DFT results

When Ir2Ag5 (C2/m) is calculated with r²SCAN+SOC, the unit-cell volume (Z = 2) is 231.0 Å³.
When K4La3CeS8 (R-3m) is calculated with r²SCAN+rVV10, the unit-cell volume (hexagonal axes) is 1368 Å³ and the number of atoms in the cell is 48.
When NbO2 (P63/mmc) is calculated with r²SCAN+D3(BJ), the unit-cell volume (Z = 4) is 146.9 Å³.
We ran r²SCAN on URh2B2C (I4/mmm) and found that its unit-cell volume (Z = 2) is 147.8 Å³ and its volume per atom is 12.32 Å³.
When Na4In2H (Cmmm) is calculated with r²SCAN+rVV10, the unit-cell volume (Z = 2) is 327.6 Å³.
When CsCaP (P4/nmm) is calculated with MS-PBEl, the unit-cell volume is 219.5 Å³, the number of formula units Z is 2 and the volume per atom is 36.58 Å³.
We ran PBEsol on BRu₃Zr (Pm3̄m, cubic) and found that its unit-cell volume is 67.98 Å³ and its number of atoms in the cell is 5.
When BIrO₃ (P6₃/m, hexagonal) is calculated with HSE06, the unit-cell volume is 106.4 Å³ and the number of formula units Z is 2.
We ran r²SCAN+rVV10 on Rb2Ni3O4 (Fddd) and found that its unit-cell volume (72 atoms) is 1087 Å³.
We ran PBE+D3(BJ) on beta-GaSe and found that its unit-cell volume is 196.4 Å³ and its number of atoms in the cell is 8.
We ran HSE06 on Cu₂Se₄SiSr (Ama2, orthorhombic) and found that its unit-cell volume is 754.6 Å³, its number of atoms in the cell is 32 and its volume per atom is 23.58 Å³.
When AgCo₂Ho₂ (P4/mbm, tetragonal) is calculated with PBE, the unit-cell volume (Z = 2) is 187.6 Å³.